| formula | symmetry | functional | result |
|---|---|---|---|
| La2MgNi3Ga4 | P-4m2 | DFT-r2SCAN | Re εr at 633 nm wavelength -7.0; ε″(633 nm) 15 |
| NbWSe5 | P21/m | PBEsol+DMFT | largest persistent d-electron local moment in the paramagnet 0.107 Bohr magnetons; maximum short-time (τ = 0) d-shell moment 1.683 Bohr magnetons; quasiparticle mass renormalisation 1.074 |
| AgCmS2 | P21/c | DFT-r2SCAN | energy above the hull (EAH) 10 meV per atom; E_coh per atom 4.60 eV/atom; crystallographic density Dx 8.15 g/cm3; total magnetic moment 0.00 μB per formula unit; ΔEf with SOC -1.438 eV/atom |
| Mo3Al2C(110) slab | P4132 | DFT-r2SCAN | work function Φ 4.35 eV |